Simulation summary

Formula & Functional & Remark & Result \\
\hline
orthorhombic Ba$_{2}$ZnAs$_{2}$(010) covered by tetragonal Sr$_{4}$P$_{2}$O(001) & r2SCAN+rVV10 with HSE06 band edges & - & E$_{v}$(Sr$_{4}$P$_{2}$O) - E$_{v}$(Ba$_{2}$ZnAs$_{2}$) -0.58 eV; E$_{c}$(Sr$_{4}$P$_{2}$O) - E$_{c}$(Ba$_{2}$ZnAs$_{2}$) 0.21 eV \\
orthorhombic P(010) covered by cubic NaCl(100), fit 2 & r2SCAN+rVV10 with HSE06 band edges & - & E$_{v}$(NaCl) - E$_{v}$(P) -2.95 eV; E$_{c}$(NaCl) - E$_{c}$(P) 3.34 eV \\
Fm-3m Rb2TeCl6(100) on Ibam Ba2ZnBi2(010) & r2SCAN+rVV10 with HSE06 band edges & - & E$_{v}$(Rb$_{2}$TeCl$_{6}$) - E$_{v}$(Ba$_{2}$ZnBi$_{2}$) -3.36 eV; E$_{c}$(Rb$_{2}$TeCl$_{6}$) - E$_{c}$(Ba$_{2}$ZnBi$_{2}$) -0.31 eV \\
rhombohedral KPrTe$_{2}$(10$\bar{1}$4) covered by cubic BP(110) & r2SCAN+rVV10 with HSE06 band edges & 4f levels left out & E$_{v}$(BP) - E$_{v}$(KPrTe$_{2}$) -0.33 eV; E$_{c}$(BP) - E$_{c}$(KPrTe$_{2}$) 0.02 eV \\
Fd-3m Ca2Ta2O7(100) on P41212 SiO2(001) & r2SCAN+rVV10 with HSE06 band edges & - & E$_{v}$(Ca$_{2}$Ta$_{2}$O$_{7}$) - E$_{v}$(SiO$_{2}$) 3.13 eV; E$_{c}$(Ca$_{2}$Ta$_{2}$O$_{7}$) - E$_{c}$(SiO$_{2}$) -0.71 eV \\
perovskite SrBiO$_{3}$(10$\bar{1}$) covered by cubic CdSe(110) & r2SCAN+rVV10 with HSE06 band edges & - & E$_{v}$(CdSe) - E$_{v}$(SrBiO$_{3}$) 0.482 eV; E$_{c}$(CdSe) - E$_{c}$(SrBiO$_{3}$) 0.782 eV \\
P42/mnm MgTa2O6(100) on P-4m2 HgCdTe2(001) [zincblende (100)] & r2SCAN+rVV10 with HSE06 band edges & - & E$_{v}$(MgTa$_{2}$O$_{6}$) - E$_{v}$(HgCdTe$_{2}$) -3.35 eV; E$_{c}$(MgTa$_{2}$O$_{6}$) - E$_{c}$(HgCdTe$_{2}$) 0.66 eV \\
cubic BaO(100) covered by orthorhombic GeSe(100) & r2SCAN+rVV10 with HSE06 band edges & - & E$_{v}$(GeSe) - E$_{v}$(BaO) 0.769 eV; E$_{c}$(GeSe) - E$_{c}$(BaO) -1.13 eV \\
Pnma GeSe(001) on I4/mmm Sr4As2O(001) & r2SCAN+rVV10 with HSE06 band edges & - & E$_{v}$(GeSe) - E$_{v}$(Sr$_{4}$As$_{2}$O) -0.33 eV; E$_{c}$(GeSe) - E$_{c}$(Sr$_{4}$As$_{2}$O) -0.75 eV \\
Cmce LaOS(111) on F-43m GaAs(110) & r2SCAN+rVV10 with HSE06 band edges & - & E$_{v}$(LaOS) - E$_{v}$(GaAs) 0.576 eV; E$_{c}$(LaOS) - E$_{c}$(GaAs) 1.78 eV \\
tetragonal Bi$_{2}$O$_{2}$Se(112) covered by rhombohedral MgPSe$_{3}$(0001) & r2SCAN+rVV10 with HSE06 band edges & - & E$_{v}$(MgPSe$_{3}$) - E$_{v}$(Bi$_{2}$O$_{2}$Se) -1.47 eV \\
trigonal AgScSe$_{2}$(0001) covered by rock-salt LiF(100) & r2SCAN+rVV10 with HSE06 band edges & - & E$_{v}$(LiF) - E$_{v}$(AgScSe$_{2}$) -5.78 eV; E$_{c}$(LiF) - E$_{c}$(AgScSe$_{2}$) 4.71 eV \\
rhombohedral NaTmS$_{2}$(10$\bar{1}$4) covered by cubic RbCl(110) & r2SCAN+rVV10 with HSE06 band edges & 4f levels left out & E$_{v}$(RbCl) - E$_{v}$(NaTmS$_{2}$) -2.53 eV; E$_{c}$(RbCl) - E$_{c}$(NaTmS$_{2}$) 0.599 eV \\
F-43m ZnTe(110) on Pbca PdSe2(001) & r2SCAN+rVV10 with HSE06 band edges & - & E$_{v}$(ZnTe) - E$_{v}$(PdSe$_{2}$) -0.42 eV \\
R-3m TlBiS2(01-12) on R-3m Sb2Te3(0001), fit 2 & r2SCAN+rVV10 with HSE06 band edges & - & E$_{v}$(TlBiS$_{2}$) - E$_{v}$(Sb$_{2}$Te$_{3}$) -0.109 eV; E$_{c}$(TlBiS$_{2}$) - E$_{c}$(Sb$_{2}$Te$_{3}$) 0.0762 eV \\
C2/m Ga2O3(100) on I4/mmm Ba2SnO4(001) & r2SCAN+rVV10 with HSE06 band edges & - & E$_{v}$(Ga$_{2}$O$_{3}$) - E$_{v}$(Ba$_{2}$SnO$_{4}$) -0.89 eV; E$_{c}$(Ga$_{2}$O$_{3}$) - E$_{c}$(Ba$_{2}$SnO$_{4}$) -1.15 eV \\
cubic NbRuSb(110) covered by rhombohedral RbTbSe$_{2}$(10$\bar{1}$4) & r2SCAN+rVV10 with HSE06 band edges & 4f levels left out & E$_{v}$(RbTbSe$_{2}$) - E$_{v}$(NbRuSb) -1.26 eV; E$_{c}$(RbTbSe$_{2}$) - E$_{c}$(NbRuSb) 0.28 eV \\
rhombohedral BaGeF$_{6}$(01$\bar{1}$2) covered by rhombohedral IrF$_{3}$(10$\bar{1}$4) & r2SCAN+rVV10 with HSE06 band edges & - & E$_{v}$(IrF$_{3}$) - E$_{v}$(BaGeF$_{6}$) 4.43 eV; E$_{c}$(IrF$_{3}$) - E$_{c}$(BaGeF$_{6}$) -0.90 eV \\
cubic ZnSe(110) covered by cubic MgS(100), fit 2 & r2SCAN+rVV10 with HSE06 band edges & - & E$_{v}$(MgS) - E$_{v}$(ZnSe) -0.410 eV; E$_{c}$(MgS) - E$_{c}$(ZnSe) 1.08 eV \\
triclinic Ca$_{2}$V$_{2}$O$_{7}$(101) covered by orthorhombic Ba$_{2}$ZnBi$_{2}$(010) & r2SCAN+rVV10 with HSE06 band edges & - & E$_{v}$(Ba$_{2}$ZnBi$_{2}$) - E$_{v}$(Ca$_{2}$V$_{2}$O$_{7}$) 4.33 eV; E$_{c}$(Ba$_{2}$ZnBi$_{2}$) - E$_{c}$(Ca$_{2}$V$_{2}$O$_{7}$) -0.143 eV \\
tetragonal CuGaS$_{2}$(110) covered by orthorhombic GeSe(001) & r2SCAN+rVV10 with HSE06 band edges & - & E$_{v}$(GeSe) - E$_{v}$(CuGaS$_{2}$) 0.300 eV; E$_{c}$(GeSe) - E$_{c}$(CuGaS$_{2}$) -0.552 eV \\
tetragonal InGaAs$_{2}$(112) [zincblende (110)] covered by tetragonal ZnGeAs$_{2}$(110), fit 2 & r2SCAN+rVV10 with dielectric-dependent hybrid r2SCAN band edges & not checked against measurements & E$_{v}$(ZnGeAs$_{2}$) - E$_{v}$(InGaAs$_{2}$) 0.03 eV; E$_{c}$(ZnGeAs$_{2}$) - E$_{c}$(InGaAs$_{2}$) 0.42 eV \\
trigonal La$_{2}$O$_{3}$(0001) covered by zircon-type ZrSiO$_{4}$(100) & r2SCAN+rVV10 with HSE06 band edges & - & E$_{v}$(ZrSiO$_{4}$) - E$_{v}$(La$_{2}$O$_{3}$) -1.04 eV; E$_{c}$(ZrSiO$_{4}$) - E$_{c}$(La$_{2}$O$_{3}$) 0.18 eV \\
Pnna GeAsSe(001) on C2/c BiVO4(010), fit 2 & r2SCAN+rVV10 with HSE06 band edges & - & E$_{v}$(GeAsSe) - E$_{v}$(BiVO$_{4}$) 1.43 eV; E$_{c}$(GeAsSe) - E$_{c}$(BiVO$_{4}$) 0.572 eV \\
cubic Rb$_{2}$TeCl$_{6}$(110) covered by PbFCl-type LaSF(001) & r2SCAN+rVV10 with HSE06 band edges & - & E$_{v}$(LaSF) - E$_{v}$(Rb$_{2}$TeCl$_{6}$) 0.393 eV; E$_{c}$(LaSF) - E$_{c}$(Rb$_{2}$TeCl$_{6}$) -0.329 eV \\
cubic Ge(110) covered by orthorhombic BaMgF$_{4}$(010) & r2SCAN+rVV10 with HSE06 band edges & - & E$_{v}$(BaMgF$_{4}$) - E$_{v}$(Ge) -6.21 eV; E$_{c}$(BaMgF$_{4}$) - E$_{c}$(Ge) 2.59 eV \\
tetragonal ZnSiAs$_{2}$(110) covered by chalcopyrite MgGeP$_{2}$(110) & r2SCAN+rVV10 with HSE06 band edges & not checked against measurements & E$_{v}$(MgGeP$_{2}$) - E$_{v}$(ZnSiAs$_{2}$) -0.69 eV; E$_{c}$(MgGeP$_{2}$) - E$_{c}$(ZnSiAs$_{2}$) -0.29 eV \\
rhombohedral SmSI(0001) covered by orthorhombic Ba$_{3}$P$_{4}$(010) & r2SCAN+rVV10 with HSE06 band edges & 4f levels left out & E$_{v}$(Ba$_{3}$P$_{4}$) - E$_{v}$(SmSI) 2.35 eV; E$_{c}$(Ba$_{3}$P$_{4}$) - E$_{c}$(SmSI) 0.25 eV \\
pyrochlore La$_{2}$Zr$_{2}$O$_{7}$(110) covered by trigonal SrMg$_{2}$As$_{2}$(0001) & r2SCAN+rVV10 with HSE06 band edges & - & E$_{v}$(SrMg$_{2}$As$_{2}$) - E$_{v}$(La$_{2}$Zr$_{2}$O$_{7}$) 3.49 eV; E$_{c}$(SrMg$_{2}$As$_{2}$) - E$_{c}$(La$_{2}$Zr$_{2}$O$_{7}$) -0.199 eV \\
Fm-3m LiF(100) on Fm-3m Ar(100) & r2SCAN+rVV10 with HSE06 band edges & - & E$_{v}$(LiF) - E$_{v}$(Ar) 1.52 eV; E$_{c}$(LiF) - E$_{c}$(Ar) 2.96 eV \\
P-3m1 Cs2PtC2(10-10) on Cc Cu2SiSe3(010) & r2SCAN+rVV10 with HSE06 band edges & - & E$_{v}$(Cs$_{2}$PtC$_{2}$) - E$_{v}$(Cu$_{2}$SiSe$_{3}$) 1.28 eV; E$_{c}$(Cs$_{2}$PtC$_{2}$) - E$_{c}$(Cu$_{2}$SiSe$_{3}$) 1.38 eV \\
rhombohedral LaCuO$_{2}$(11$\bar{2}$0) covered by orthorhombic BaGeO$_{3}$(001) & r2SCAN+rVV10 with HSE06 band edges & - & E$_{v}$(BaGeO$_{3}$) - E$_{v}$(LaCuO$_{2}$) -2.38 eV; E$_{c}$(BaGeO$_{3}$) - E$_{c}$(LaCuO$_{2}$) -0.70 eV \\